Simulation summary

1. FeCo₂Ni₂ (space group R3m): MEAM (force field) conventional cell volume (hexagonal axes, Z = 3) 167.7 Å³
2. Ti₂NiPd₆ (space group Fmmm): r2SCAN unit cell volume (Z = 4) 522.7 Å³
3. Cd3HgZn3S7 (space group R3m): PBEsol cell volume (hexagonal axes) 938.5 Å³, number of formula units Z 3
4. KLaMnWO6 (space group P21/m): r2SCAN+rVV10 volume of the unit cell (Z = 2) 255.4 Å³, volume per atom 12.77 Å³
5. In₃Al₃P₃SbAs₂ (space group Pm): PBE unit cell volume (Z = 1) 308.9 Å³
6. Pd₂Cu₅Al (space group Pbam): r2SCAN volume of the unit cell 201.8 Å³, number of formula units Z 2
7. CeFe₂Mg₃ (space group P6/mmm): PBEsol (remark: doubtful) unit cell volume 114.7 Å³, number of atoms in the cell 6
8. TeSeO (space group P2₁): r2SCAN+rVV10 unit cell volume (Z = 24) 1598 Å³
9. TiS₂ (titanium disulfide) (space group I-42d): PBEsol unit cell volume (12 atoms) 290.9 Å³, volume per atom 24.24 Å³
10. Ti₃Se₂S₂Cl₄ (space group P2/m): HSEsol cell volume 254.8 Å³, number of formula units Z 1
11. Rb₄Ce₃ScSe₈ (space group R-3m): r2SCAN+rVV10 unit cell volume (hexagonal axes) 1512 Å³, number of atoms in the cell 48
12. ScGa₂AlN₄ (space group R-3m): OFR2 volume of the unit cell (hexagonal axes, 24 atoms) 231.0 Å³
13. BaRh₂P₂ (space group I4/mmm): revPBE volume of the unit cell 204.8 Å³, number of atoms in the cell 10
14. RbNaO (space group P4/nmm): r2SCAN unit cell volume (6 atoms) 108.2 Å³, volume per atom 18.03 Å³
15. Ag₂MnSiSe₄ (space group Pc): HSE06 unit-cell volume (16 atoms) 404.3 Å³, volume per atom 25.27 Å³
16. C₆H₂₃N₃NiO₇Se (space group P-1): rVV10 unit-cell volume (Z = 2) 692.4 Å³
17. Zr₆ZnGa (space group P4/mmm): r2SCAN volume of the unit cell 163.9 Å³, number of formula units Z 1, volume per atom 20.49 Å³
18. GeScGaTe₄ (space group R3m): LDA volume of the conventional unit cell (hexagonal axes) 562.8 Å³, number of formula units Z 3
19. MgCo₆P₄ (space group P-6m2): PET-OMAD-S (machine-learned potential) cell volume (11 atoms) 121.1 Å³, volume per atom 11.01 Å³
20. YGaTl (space group P-62m): SevenNet-l3i5 (machine-learned potential) unit cell volume 217.3 Å³, number of formula units Z 3
21. AgZn₂AlSe₄ (space group I-42m): r2SCAN conventional cell volume (Z = 2) 378.6 Å³, volume per atom 23.66 Å³
22. VHBr (space group Pmmn): r2SCAN+rVV10 volume of the conventional unit cell 100.6 Å³, number of atoms in the cell 6
23. InAuSb2 (space group P-4m2): PBE volume of the conventional unit cell 134.2 Å³, number of formula units Z 1
24. RbCsMgCl₄ (space group I4mm): PBEsol cell volume V (14 atoms) 412.6 Å³
25. Co₃O₂(TeO₃) (space group P1): r2SCAN+U+rVV10 unit cell volume (Z = 6) 669.1 Å³, volume per atom 12.39 Å³
26. GaAl₂P₂As (space group Imm2): r2SCAN unit cell volume 254.8 Å³, number of formula units Z 2, volume per atom 21.23 Å³
27. Gd3NbO7 (space group Cmcm): r2SCAN+rVV10 unit cell volume 595.3 Å³, number of atoms in the cell 44
28. Li6SrMg4Si2Te2Se2 (space group R-3m): r2SCAN conventional cell volume (hexagonal axes) 1144 Å³, number of atoms in the cell 51
29. Pd₅Pb₇ (space group I4mm): HSE03 volume of the unit cell (Z = 2) 557.5 Å³
30. Li₁₃Cr₅O₁₈ (space group C2/c): r2SCAN+U volume of the unit cell (144 atoms) 1188 Å³
31. PbCd₅S₅Te (space group Cm): PBE unit-cell volume (24 atoms) 699.5 Å³
32. fluorite TiO2 (space group Fm-3m): PET-OMat-S (machine-learned potential) volume of the unit cell (12 atoms) 113.2 Å³